{"compound": "AcSiI", "space_group": "P-3m1, trigonal", "method": "r2SCAN+rVV10", "formation energy [eV/atom]": -1.21}
{"compound": "NbTi₃O₈", "space_group": "C2/m, monoclinic", "method": "r2SCAN+U", "nearest neighbours (Ti–O) [Å]": 1.93, "nearest neighbours (Nb–O) [Å]": 1.98}
{"compound": "Mo₂Cs₃O₆F₃", "space_group": "P6₃/mmc, hexagonal", "method": "HSE06", "electronic permittivity": 2.63, "refractive index": 1.62, "birefringence": 0.080, "reflectance below the gap": 0.056, "electronic polarisability [Å³ per formula unit]": 22.9}
{"compound": "CdHoFrSe₃", "space_group": "Cmcm, orthorhombic", "method": "HSE06", "remark": "4f levels left out", "computed least direct gap [eV]": 2.97, "computed band gap with spin-orbit coupling [eV]": 2.84, "computed least direct gap with spin-orbit coupling [eV]": 2.84}
{"compound": "ScRbHBP₂O₉", "space_group": "P-1, triclinic", "method": "r2SCAN", "computed least direct gap [eV]": 5.56}
{"compound": "ZrCuF₆", "space_group": "P-1, triclinic", "method": "r2SCAN", "mean Bader basin volume (Cu) [Å³]": 8.8, "mean Bader basin volume (Zr) [Å³]": 9.9, "mean Bader basin volume (F) [Å³]": 15.6}
{"compound": "CdZn3O4", "space_group": "Pmn21", "system": "Ni on Zn's site, site 2a at 0 0.82 0.5", "method": "HSE06", "transition level above valence band (+1/0) [eV]": 0.94, "transition level below conduction band (+1/0) [eV]": 1.05}
{"compound": "Al₄CuPtSr₂", "space_group": "Amm2, orthorhombic", "method": "r2SCAN", "remark": "metallic, and in good metals electrons carry most of the heat", "bulk over shear modulus": 1.50, "longitudinal sound speed [km/s]": 4.67, "transverse sound speed [km/s]": 2.77, "mean sound speed [km/s]": 3.07, "Debye temperature [K]": 326, "minimum lattice thermal conductivity [W/(m K)]": 0.72}
{"compound": "Au₂Ag", "space_group": "Cmcm, orthorhombic", "method": "r2SCAN", "elastic constant (C44) [GPa]": 37.1, "elastic constant (C55) [GPa]": 35.4, "elastic constant (C66) [GPa]": 37.5}
{"compound": "Fe5Pd", "space_group": "P4/mmm", "method": "r2SCAN", "density [g/cm³]": 8.56, "energy above competing phases [meV/atom]": 6, "cohesive energy [eV/atom]": 4.61, "states at Fermi level [per eV per atom]": 0.63}
{"compound": "Bi₂FeF₈", "space_group": "C2/m, monoclinic", "system": "+0.5% (001) biaxial strain", "method": "HSE06", "magnetic moment [μB/atom]": 0.36}
{"compound": "RhInBa₃O₆", "space_group": "R-3c, rhombohedral", "method": "HSE06", "computed least direct gap [eV]": 3.58, "computed band gap with spin-orbit coupling [eV]": 3.38}
{"compound": "CoMgP", "space_group": "P4/nmm, tetragonal", "method": "r2SCAN", "quadrupole coupling size (Co) [MHz]": 9.10, "highest NQR line (Co) [MHz]": 1.95, "field gradient Vzz (P) [×10²¹ V/m²]": -1.91, "field gradient's asymmetry (P)": 0.00}
{"compound": "amorphous As17Sb13Se44Te26", "method": "r2SCAN+rVV10", "remark": "a learned potential made the glass", "mean Born charge (As) [e]": 1.94, "mean Born charge (Sb) [e]": 3.10, "mean Born charge (Se) [e]": -1.78, "mean Born charge (Te) [e]": 0.03}
{"compound": "Mo₂MgCuN₃", "space_group": "P3m1, trigonal", "method": "r2SCAN", "volume [Å³/atom]": 10.3}
{"compound": "La4Pd3Sn", "space_group": "Pmm2", "method": "r2SCAN", "remark": "metallic, and in good metals electrons carry most of the heat", "bulk over shear modulus": 3.54, "longitudinal sound speed [km/s]": 3.46, "transverse sound speed [km/s]": 1.57, "mean sound speed [km/s]": 1.77, "Debye temperature [K]": 174, "minimum lattice thermal conductivity [W/(m K)]": 0.40}
{"compound": "Al₂Ge₂O₇", "space_group": "P2₁/c, monoclinic", "method": "r2SCAN shifted to the HSE06 gap", "refractive index at long wavelengths": 1.69, "electronic permittivity": 2.86, "refractive index at 589 nm": 1.71, "birefringence at long wavelengths": 0.030, "birefringence at 589 nm": 0.031, "Abbe number": 61}
{"compound": "Fe2Ni8As", "space_group": "C2/m", "method": "r2SCAN", "volume [Å³/atom]": 11.1}
{"compound": "HfMg₂Sc", "space_group": "P4mm, tetragonal", "method": "r2SCAN", "colour CIELAB (L*)": 82, "colour CIELAB (a*)": -1, "colour CIELAB (b*)": -2, "colour CIELAB (C*)": 2}
{"compound": "AlN", "space_group": "R3m", "system": "+1.6% uniaxial strain along [0001]", "method": "rSCAN", "energy relative to the unstrained cell [meV/atom]": 3.477, "uniaxial stress, positive in tension [GPa]": 6.721}
{"compound": "FeCa₂O₃", "space_group": "Immm, orthorhombic", "system": "using the Sr₂FeO₃ cell parameters", "method": "LDA", "magnetic moment [μB/atom]": 0.44}
{"compound": "AlLa₂Ge₃", "space_group": "Imm2, orthorhombic", "method": "r2SCAN", "states at the Fermi level per eV per atom of its element (La 5d)": 0.50, "states at the Fermi level per eV per atom of its element (La 4f)": 0.12, "states at the Fermi level per eV per atom of its element (Al 3p)": 0.16, "states at the Fermi level per eV per atom of its element (Ge 4s)": 0.088, "states at the Fermi level per eV per atom of its element (Ge 4p)": 0.19}
{"compound": "SnCe₂At₂", "space_group": "R-3m, rhombohedral", "method": "r2SCAN+rVV10 shifted to the HSE06 gap", "onset of direct absorption at 10 per μm [eV]": 0.68, "direct absorption at 589 nm [per μm]": 21}
{"compound": "KTi4Cl11", "space_group": "P1", "method": "r2SCAN+U", "formation energy [eV/atom]": -1.94}
{"compound": "Xe", "space_group": "Pm-3n, cubic", "method": "RS-DDH", "computed smallest direct gap [eV]": 9.741, "lab value": "Xe (fcc, Fm-3m): band gap 9.3 eV"}
{"compound": "Cu₄Na₂S₃", "space_group": "C2/m, monoclinic", "system": "S self-interstitial (Sᵢ), growth conditions most conducive to defect formation", "method": "r2SCAN with HSE06 band edges", "remark": "further charges may be stable", "formation energy with Fermi level in mid gap [eV]": 1.83}
{"compound": "ordered Hf₀.₈Zr₀.₂", "space_group": "R-3m, rhombohedral", "method": "r2SCAN", "bulk modulus [GPa]": 101}
{"compound": "BaAg2InGe", "space_group": "Imm2", "method": "r2SCAN", "mean Bader basin volume (Ba) [Å³]": 27.1, "mean Bader basin volume (Ag) [Å³]": 24.1, "mean Bader basin volume (In) [Å³]": 24.2, "mean Bader basin volume (Ge) [Å³]": 25.1}
{"compound": "MoKCsO₄", "space_group": "P2₁/m, monoclinic", "method": "r2SCAN shifted to the HSE06 gap", "refractive index at 589 nm (along b)": 1.70, "refractive index at 589 nm (at 6° from c)": 1.72, "refractive index at 589 nm (nearly perpendicular to the bc plane)": 1.73}
{"compound": "HgZnSe2", "space_group": "P-4m2", "system": "neutral O interstitial, 32-atom cell, from the pure elements", "method": "r2SCAN+D3(BJ)-ATM", "remark": "doubtful: it includes the strain energy of another functional's geometry", "formation energy [eV]": -0.05}
{"compound": "Ti2W3As4", "space_group": "Cm", "method": "r2SCAN", "electrons per atom (filled shells, As 4p)": 3.5, "band centre from the Fermi level (filled shells, As 4p) [eV]": -4.14}
{"compound": "CsCl-type TlI", "space_group": "Pm-3m", "method": "revTPSS", "remark": "without LO-TO splitting", "highest zone-center phonon [cm-1]": 36, "lab value": "zone-centre TO phonon 52 cm⁻¹ (CsCl type)"}